Simulation summary

According to r2SCAN, with independent particles, cubic zinc metal (Zn) (Fm-3m, no. 225) has a film's extinction coefficient k at 365 nm of 3.97 and a film's refractive index n at 365 nm of 1.22.